First-principles data

| Crystal | Theory | Remark | Result |
|---|---|---|---|
| cubic GaP(111)B/trigonal La2O3(0001) heterojunction | r2SCAN+rVV10 with HSE06 band edges | - | valence band offset of GaP with respect to La2O3 1.92 eV; conduction band offset of GaP with respect to La2O3 -1.15 eV |
| Fm-3m K2SnCl6(100) on P42/mnm SnO2(100), fit 2 | r2SCAN+rVV10 with HSE06 band edges | - | valence band offset of K2SnCl6 with respect to SnO2 0.749 eV; conduction band offset of K2SnCl6 with respect to SnO2 1.59 eV |
| Pbam Bi2Al4O9(010) on Fd-3m Si(110) | r2SCAN+rVV10 with HSE06 band edges | - | valence band offset of Bi2Al4O9 with respect to Si -2.86 eV; conduction band offset of Bi2Al4O9 with respect to Si -0.117 eV |
| cubic ScPtSb(100)/cubic NaI(100) heterojunction | r2SCAN+rVV10 with HSE06 band edges | - | valence band offset of ScPtSb with respect to NaI 3.59 eV; conduction band offset of ScPtSb with respect to NaI -0.104 eV |
| cubic CaF2(110)/cubic LaAlO3(110) heterojunction | r2SCAN+rVV10 with HSE06 band edges | - | valence band offset of CaF2 with respect to LaAlO3 -2.85 eV; conduction band offset of CaF2 with respect to LaAlO3 1.78 eV |
| cubic PbS(111)/hexagonal CdS(0001)A heterojunction | r2SCAN+rVV10 with HSE06 band edges | this method missed its lab check | valence band offset of PbS with respect to CdS 1.63 eV; conduction band offset of PbS with respect to CdS -0.12 eV |
| cubic BaSnO3(110)/hexagonal In2Se3(10-10) heterojunction | r2SCAN+rVV10 with HSE06 band edges | - | valence band offset of BaSnO3 with respect to In2Se3 -1.78 eV; conduction band offset of BaSnO3 with respect to In2Se3 -1.07 eV |
| cubic CdS(110)/cubic KH(110) heterojunction, lattice match 3 | r2SCAN+rVV10 with HSE06 band edges | - | valence band offset of CdS with respect to KH 1.07 eV; conduction band offset of CdS with respect to KH -1.33 eV |
| cubic YPtSb(100)/tetragonal MgTa2O6(100) heterojunction | r2SCAN+rVV10 with HSE06 band edges | - | valence band offset of YPtSb with respect to MgTa2O6 4.22 eV; conduction band offset of YPtSb with respect to MgTa2O6 0.422 eV |
| tetragonal Na2HgO2(110)/tetragonal CuGaSe2(110) heterojunction | r2SCAN+rVV10 with HSE06 band edges | - | valence band offset of Na2HgO2 with respect to CuGaSe2 -2.22 eV; conduction band offset of Na2HgO2 with respect to CuGaSe2 -0.794 eV |
| cubic Li2Se(111)/cubic InP(111)B heterojunction, lattice match 2 | r2SCAN+rVV10 with HSE06 band edges | - | valence band offset of Li2Se with respect to InP -1.69 eV; conduction band offset of Li2Se with respect to InP 0.605 eV |
| trigonal HfSe2(0001)/tetragonal MgGeP2(110) heterojunction | r2SCAN+rVV10 with HSE06 band edges | - | valence band offset of HfSe2 with respect to MgGeP2 -0.14 eV; conduction band offset of HfSe2 with respect to MgGeP2 -1.23 eV |
| cubic SrMnO3(110)/cubic CsH(110) heterojunction | r2SCAN+rVV10 with HSE06 band edges | - | valence band offset of SrMnO3 with respect to CsH -1.68 eV; conduction band offset of SrMnO3 with respect to CsH -2.95 eV |
| orthorhombic Sr3Sn2O7(100)/cubic AgBr(100) heterojunction | r2SCAN+rVV10 with HSE06 band edges | - | valence band offset of Sr3Sn2O7 with respect to AgBr -1.70 eV; conduction band offset of Sr3Sn2O7 with respect to AgBr 0.49 eV |
| Pmc21 ScAlN2(110) [wurtzite (10-10)] on Pnma Ca2SiO4(100) | r2SCAN+rVV10 with HSE06 band edges | - | valence band offset of ScAlN2 with respect to Ca2SiO4 1.83 eV; conduction band offset of ScAlN2 with respect to Ca2SiO4 0.11 eV |
| rhombohedral InSe(0001)/tetragonal CdSiAs2(110) heterojunction | r2SCAN+rVV10 with HSE06 band edges | - | valence band offset of InSe with respect to CdSiAs2 -0.356 eV; conduction band offset of InSe with respect to CdSiAs2 -0.686 eV |
| rhombohedral ZnTiO3(0001)/tetragonal GeO2(101) heterojunction | r2SCAN+rVV10 with HSE06 band edges | - | valence band offset of ZnTiO3 with respect to GeO2 1.79 eV; conduction band offset of ZnTiO3 with respect to GeO2 2.81 eV |
| Pnma BaCu2S2(001) on P-4m2 InGaAs2(100) [zincblende (110)] | r2SCAN+rVV10 with HSE06 band edges | - | valence band offset of BaCu2S2 with respect to InGaAs2 -0.27 eV; conduction band offset of BaCu2S2 with respect to InGaAs2 1.20 eV |
| orthorhombic BaCu2Se2(001)/cubic InAs(110) heterojunction | r2SCAN+rVV10 with HSE06 band edges | - | valence band offset of BaCu2Se2 with respect to InAs 0.01 eV; conduction band offset of BaCu2Se2 with respect to InAs 1.41 eV |
| Fd-3m Si(110) on I-42d CuGaS2(110) | r2SCAN+rVV10 with HSE06 band edges | not checked against measurements | valence band offset of Si with respect to CuGaS2 0.89 eV; conduction band offset of Si with respect to CuGaS2 -0.18 eV |
| cubic BP(111)B/SiC(111)A (F-43m) heterojunction, lattice match 4 | r2SCAN+rVV10 with HSE06 band edges | - | valence band offset of BP with respect to SiC 1.26 eV; conduction band offset of BP with respect to SiC 0.984 eV |
| I4/m Ba2CaWO6(110) on Pbcn Rh2S3(100) | r2SCAN+rVV10 with HSE06 band edges | - | valence band offset of Ba2CaWO6 with respect to Rh2S3 -2.18 eV; conduction band offset of Ba2CaWO6 with respect to Rh2S3 0.92 eV |
| tetragonal CsAgO(101)/orthorhombic Ta3N5(001) heterojunction | r2SCAN+rVV10 with HSE06 band edges | - | valence band offset of CsAgO with respect to Ta3N5 -0.43 eV; conduction band offset of CsAgO with respect to Ta3N5 0.07 eV |
| trigonal Ho2O2Se(01-11)/monoclinic Ga4GeO8(001) heterojunction | r2SCAN+rVV10 with HSE06 band edges | 4f levels left out | valence band offset of Ho2O2Se with respect to Ga4GeO8 3.28 eV; conduction band offset of Ho2O2Se with respect to Ga4GeO8 2.00 eV |